Computed values

crystal; symmetry; case; functional; result
Ho(OH)2Cl; P21/m; at T = 300 K; r2SCAN+rVV10; phonon frequency below which 50% of the heat is carried for a grain size of 100 nm 73 cm^-1
La3Cu3Bi4; I-43d; at T = 600 K; r2SCAN+rVV10; "phonon frequency below which 50% of the heat is carried for a grain size of 100 nm 44 cm^-1; phonon frequency below which 90% of the heat is carried for a grain size of 100 nm 92 cm^-1"
magnesium indium selenide (MgIn2Se4); R-3m; at T = 300 K; r2SCAN+rVV10; "phonon frequency below which 50% of the heat is carried for a grain size of 100 nm 52 cm^-1; phonon frequency below which 90% of the heat is carried for a grain size of 100 nm 89 cm^-1"
lithium niobite (LiNbO2); R3m; at T = 300 K; r²SCAN; "phonon frequency below which 50% of the heat is carried for a grain size of 100 nm 172 cm^-1; phonon frequency below which 90% of the heat is carried for a grain size of 100 nm 311 cm^-1"